{"formula": "PdCaP2O7", "sg": "Imma", "case": "antisite palladium on the calcium sublattice, at the defect's most favorable μ limit", "xc": "r2SCAN with HSE06 band edges", "remark": "further charges may be stable", "energy of defect formation with the Fermi level at the gap centre [eV]": 0.45}
{"formula": "Zr3O3N2", "sg": "Cm", "case": "native oxygen interstitial, at the defect's most favorable μ limit", "xc": "r2SCAN with HSE06 band edges", "remark": "further charges may be stable", "energy of defect formation with the Fermi level at the gap centre [eV]": 2.93}
{"formula": "Cs4Pu3Si4O17", "sg": "C2/m", "xc": "r2SCAN", "E_hull [meV per atom]": 18, "crystal binding energy relative to isolated atoms [eV/atom]": 5.76, "volumetric mass density [g/cm³]": 5.58, "energy of formation including the spin-orbit interaction [eV/atom]": -2.958}
{"formula": "RbAuThTe3 (rubidium gold thorium telluride)", "sg": "Cmcm", "xc": "r2SCAN+rVV10", "m_e*[100] [m_e]": 0.54, "electron m* (∥ c) [m_e]": 2.2, "effective electron mass in the b direction [m_e]": 2.2}
{"formula": "MgCu4Au5", "sg": "P4/mmm", "xc": "r2SCAN", "bulk modulus B [GPa]": 137}
{"formula": "intermetallic Ca2MnPt3Ga4", "sg": "P-4m2", "xc": "r2SCAN", "abs(m_spin) on Mn (SOC) [μB]": 3.82}
{"formula": "HfGeO4", "sg": "P21212", "case": "(010) surface, 10.0 Å film", "xc": "HSE06", "theoretical E_g (direct) [eV]": 4.705}
{"formula": "ZnInGaO4 (indium gallium zinc oxide)", "sg": "R3m", "xc": "r2SCAN", "wavenumber of the most intense infrared band [1/cm]": 339, "integrated intensity of the strongest infrared absorption band [km/mol]": 893, "IR intensity summed over all modes [km/mol]": 4161, "max. polar LO freq. [1/cm]": 664}
{"formula": "Ca4PdO6 (calcium palladium oxide)", "sg": "R-3c", "xc": "r2SCAN", "wavenumber of the most intense infrared band [1/cm]": 508, "integrated intensity of the strongest infrared absorption band [km/mol]": 1348, "IR intensity summed over all modes [km/mol]": 7383, "max. polar LO freq. [1/cm]": 637}
{"formula": "Ba3Ga2As4 (barium gallium arsenide)", "sg": "C2/c", "xc": "r2SCAN+rVV10", "elastic stiffness C44 [GPa]": 17.2, "elastic stiffness C55 [GPa]": 14.2, "elastic stiffness C66 [GPa]": 24.9, "elastic stiffness C15 [GPa]": -11.4, "elastic stiffness C25 [GPa]": -3.1, "elastic stiffness C35 [GPa]": 12.0}
{"formula": "Cs2KLaI6 (cesium potassium lanthanum iodide)", "sg": "Fm-3m", "xc": "rev-vdW-DF2", "volume [Å3/atom]": 52}
{"formula": "intermetallic TiCuAl2", "sg": "Imm2", "case": "at the lattice parameters of CoCuAl2", "xc": "r2SCAN", "remark": "without LO-TO splitting", "highest-frequency Γ mode without LO–TO splitting [1/cm]": 514}
{"formula": "Ge2SeI2", "sg": "R-3m", "xc": "r2SCAN with spin–orbit coupling", "energy separation of the spin-split valence bands [meV]": 0.00, "valence-band spin-splitting constant [eV Å]": 0.00, "conduction-band split-off energy [eV]": 0.29, "energy separation of the spin-split conduction bands [meV]": 0.00, "conduction-band spin-splitting coefficient α [eV Å]": 0.00}
{"formula": "Mg4SnN4 (magnesium tin nitride)", "sg": "P-1", "xc": "r2SCAN", "r2SCAN gap without SOC [eV]": 1.17}
{"formula": "Sr2Eu2SnF10 (strontium europium tin fluoride)", "sg": "I4/mmm", "xc": "r2SCAN", "abs(m_spin) on Eu (SOC) [μB]": 6.70, "total spin magnetic moment with spin-orbit coupling [μB per formula unit]": 13.86}
{"formula": "SnMnSb2O8", "sg": "Cmmm", "case": "for T = 600 K", "xc": "r2SCAN+U", "lattice heat conductivity [W m-1 K-1]": 11, "κ_lat without phonon-isotope scattering [W m-1 K-1]": 11, "phonon thermal conductivity κ_ph in grains of size 100 nm [W m-1 K-1]": 7.8, "lattice thermal diffusivity [mm²/s]": 3.5, "constant-volume heat capacity [MJ/(m³ K)]": 3.20, "anharmonic phonon line width in % of frequency (heat-capacity-weighted average)": 2.2}
{"formula": "Ca2LaNi4Ga2", "sg": "C2/m", "xc": "r2SCAN", "optical dielectric constant (real part, 633 nm)": -4.0, "imaginary part of the dielectric constant at a wavelength of 633 nm": 16}
{"formula": "Ga4Ti8C3N", "sg": "P-3m1", "xc": "r2SCAN", "nitrogen electric field gradient (V_zz) [×10²¹ V/m²]": -0.17, "asymmetry parameter η of the N EFG tensor": 0.00, "absolute value of eQV_zz/h at the nitrogen nucleus [MHz]": 0.085, "max. NQR freq. (N) [MHz]": 0.064}
{"formula": "Cs2HgBr4 (cesium tetrabromomercurate)", "sg": "Pnma", "xc": "HSE06", "theoretical bandgap energy [eV]": 3.5}
{"formula": "intermetallic VZnHgGa", "sg": "Amm2", "xc": "PET-OMat-S (machine-learned potential)", "volume [Å3/atom]": 16}
{"formula": "Cd3HgSe2STe", "sg": "Cm", "xc": "HSE03", "harmonic average of the effective mass of holes over crystal directions [m_e]": 0.220, "shear modulus (VRH average) [GPa]": 15.82, "E_Hill [GPa]": 42.72, "highest Γ-point phonon frequency of the simulation cell [1/cm]": 248.1, "VRH Poisson's ratio": 0.351, "v_L (polycrystal) [km/s]": 3.394}
{"formula": "LaRaLiTeO6", "sg": "F-43m", "xc": "r2SCAN", "E_hull [meV per atom]": 49, "crystal binding energy relative to isolated atoms [eV/atom]": 5.05, "volumetric mass density [g/cm³]": 7.47, "energy of formation including the spin-orbit interaction [eV/atom]": -2.413}
{"formula": "Sc4CuAu3", "sg": "R-3m", "xc": "r2SCAN", "interband part of Im ε(ω) at a photon energy of 0.5 eV": 84, "interband part of Im ε(ω) at a photon energy of 0.75 eV": 30, "interband part of Im ε(ω) at a photon energy of 1 eV": 12, "interband part of Im ε(ω) at a photon energy of 1.25 eV": 6.9, "interband part of Im ε(ω) at a photon energy of 1.5 eV": 6.6, "interband part of Im ε(ω) at a photon energy of 2 eV": 5.5}
{"formula": "Ag2TeSe", "sg": "Cm", "xc": "r2SCAN+rVV10", "mean Ag Bader volume [Å3]": 22.5, "mean Te Bader volume [Å3]": 31.9, "mean Se Bader volume [Å3]": 28.8}